Computed values

Ti4Bi2Sb5As (Amm2), -2.4% biaxial strain in the (010) plane by r2SCAN -> lowest zone-center optical phonon frequency (negative if imaginary) 60.76 cm^-1
ZrTi2Fe (P4/mmm, #123) by r2SCAN+SOC -> μ_orb of Zr (spins ∥ c) -0.002 μ_B, μ_orb of Ti (spins ∥ c) -0.010 μ_B, orbital moment per Zr atom (M ∥ a) -0.002 μ_B
Zr5Ga3 (P6_3/mcm, #193), aluminum substitutional on gallium, doped with 8.33% aluminum by HSE06 -> DOS within ~0.4 eV of E_F 0.649 states/eV per atom
V2CTe (P6_3/mmc, #194), start: r²SCAN by G0W0 from r2SCAN -> τ_e at 2 eV (G₀W₀) 2.5 fs, inelastic mean free path of electrons at 2 eV from one-shot GW 0.7 nm, G0W0 hole lifetime at 2 eV 4.0 fs, inelastic scattering length of holes at 2 eV in the G0W0 approximation 1.5 nm, inelastic mean free path of electrons at 5 eV from one-shot GW 0.5 nm
Sc3As2Te (P6_3/mmc, #194) by r2SCAN -> plasma frequency ω_p 2.9 eV, Fermi velocity v_F (rms) 0.49 ×10⁶ m/s, Allen–Dynes logarithmically averaged phonon energy 22 meV, ħω̄_2 25 meV, EPC constant λ × second moment of the phonon energy ⟨ω²⟩ 81 meV², energy below which phonons contribute 50% of the EPC constant λ 26 meV
ordered GeS1.5Se0.5 (Pm, #6), (100) plane strained biaxially by -1% by HSE06 -> calculated minimum direct band gap 0.944 eV
LiBrF4 (C2/c, #15) by r2SCAN -> m_e* at 29° from the ab-plane normal 1.5 m₀, electron effective mass m_e* along the b direction 2.0 m₀, effective mass of electrons at an angle of 10° to [10−1] 4.2 m₀
Rb2NaCrI6 (P-3m1) by PBEsol -> calculated energy gap 1.16 eV
LiMn5Br12 (C2/m, #12) by r2SCAN+U+rVV10 -> atomic volume 26.3 Å^3/atom
C10H6F3LiN6 (P-1, #2) by r2SCAN+rVV10 shifted to the HSE06 gap -> refractive index at 589 nm at 40° to the c axis 1.52, 589 nm refractive index along an indicatrix axis inclined at 25° to b 1.71, n(589 nm) at 48° from the a axis 1.78
ScAgGe (P-6m2, #187) by r2SCAN -> Re(ε) at 633 nm 12, optical dielectric constant (imaginary part, 633 nm) 15
GaAl2P3 (P3m1, #156) by HSE06 -> calculated energy gap 2.26 eV
TmIr3B2 (P6/mmm, #191) by r2SCAN -> 11 component of the elastic stiffness tensor in Voigt notation 482 GPa, 12 component of the elastic stiffness tensor in Voigt notation 135 GPa, 13 component of the elastic stiffness tensor in Voigt notation 209 GPa, 33 component of the elastic stiffness tensor in Voigt notation 360 GPa, 44 component of the elastic stiffness tensor in Voigt notation 138 GPa
YSc3C2Te2 (P3m1, #156) by r2SCAN -> interband ε_2 at 0.5 eV 6.9, interband ε_2 at 0.75 eV 1.4, interband ε_2 at 1 eV 5.1, interband ε_2 at 1.25 eV 11, interband ε_2 at 1.5 eV 10, interband ε_2 at 2 eV 12
CaSnO3 (I4/mcm, #140) by r2SCAN shifted to the HSE06 gap -> n_o(589 nm) 1.93, refractive index at 589 nm for light polarized along c 1.95
MgSe2(100) on a PbTe(100) substrate by r2SCAN+rVV10 with HSE06 band edges -> VBM of the film relative to the substrate -0.873 eV, CBM of the film relative to the substrate 1.41 eV
CsKVS3 (C2/m) by r2SCAN+rVV10 -> electron effective mass for density of states calculations 3.0 m₀, effective DOS N_c (T = 300 K) 1.3e+20 cm⁻³, ΔE to next CB 0.40 eV, hole eff. mass 4.5 m₀, m_h* (DOS) 9.0 m₀, effective DOS N_v (T = 300 K) 6.8e+20 cm⁻³
tetragonal scheelite BiVO4, holes in the valence band by r2SCAN+SOC -> peak τ-scaled power factor σS²/τ at 300 K 32 ×10¹⁰ W/(m K² s), peak τ-scaled power factor σS²/τ at 600 K 54 ×10¹⁰ W/(m K² s), peak τ-scaled power factor σS²/τ at 900 K 62 ×10¹⁰ W/(m K² s)
Ba4In2O7 (Cmcm, #63) by r2SCAN+rVV10 -> net spin moment 0.00 μB/atom
RuPt2 (Immm, #71) by r2SCAN -> plasma energy 6.78 eV, root-mean-square Fermi velocity 4.61 ×10⁵ m/s, product of resistivity and mean free path 5.57 ×10⁻¹⁶ Ω m², lowest free-carrier plasma energy 6.39 eV, largest principal plasma frequency 7.47 eV, ρ × λ (best axis) 4.67 ×10⁻¹⁶ Ω m²
YAG (Y3Al5O12) (Ia-3d), O vacancy by r2SCAN with HSE06 band edges (remark: further charges may be stable) -> luminescence band width at 300 K for capture of a hole by the defect with charge +1 0.82 eV
Ag2CdSnSe3S (Cm, #8), nitrogen substitutional on sulfur by r2SCAN+rVV10 with HSE06 band edges (remark: further charges may be stable) -> number of unpaired electrons in the 0 charge state 1, number of unpaired electrons in the -1 charge state 0.00
BaSrSn2 (Cmcm) by r2SCAN -> rigidity modulus 22.6 GPa, E-modulus 55.2 GPa, Poisson's ratio 0.22, mass per unit volume 5.18 g/cm3, bulk modulus of elasticity 31.9 GPa, Ranganathan–Ostoja-Starzewski anisotropy index 0.28
TlCuAlF6 (C2) by r2SCAN -> on-site magnetic moment m_Cu 0.78 μ_B
Tc5Si3 (I4/mcm, #140) by r2SCAN -> Δa/a (%) per 1% ΔV/V 0.29, relative change in cell parameter c (%) for a relative volume change of 1% 0.41
MnAl2WO8 (Cmmm, #65) by r2SCAN+U -> energy above the convex hull 35 meV atom⁻¹, mass per unit volume 6.05 g/cm3
La3RhIn3Si2 (P31m, #157), lead substitutional on indium, 1/9 substitution by AM05 -> DOS within ~0.4 eV of E_F 0.488 states/eV per atom
LaPdAuAg (R3m) by HSE06 (remark: doubtful: it includes the strain energy of another functional's geometry) -> formation energy per atom -0.64 eV/atom
Ti3Pt4Si4 (Immm, #71) by r2SCAN -> logarithmic derivative of the magnetic moment with respect to volume 4.02, bulk modulus of elasticity 193 GPa
RbSbB2O6 (Cc) by r2SCAN -> electron effective mass for density of states calculations 0.62 m₀, effective DOS N_c (T = 300 K) 1.2e+19 cm⁻³, ΔE to next CB 2.61 eV, hole eff. mass 4.4 m₀, m_h* (DOS) 4.4 m₀, effective DOS N_v (T = 300 K) 2.4e+20 cm⁻³
C10H9F2N3O (P-1, #2) by HSE06 -> calculated energy gap 4.61 eV
BiAsO3 (P2_1/c, #14) by r2SCAN -> occupation n_4p per As atom 1.8, DOS-weighted average of E − E_VBM over occupied As 4p states -4.07 eV, occupation n_2p per O atom 5.0, DOS-weighted average of E − E_VBM over occupied O 2p states -3.24 eV